DFT results

According to r2SCAN+D4, C14N2H6TeSe (P1) has a cell volume (Z = 1) of 292.0 Å³ and a volume per atom of 12.17 Å³. According to r2SCAN, CrMnB (Fddd) has a unit cell volume (Z = 16) of 447.8 Å³ and a volume per atom of 9.330 Å³.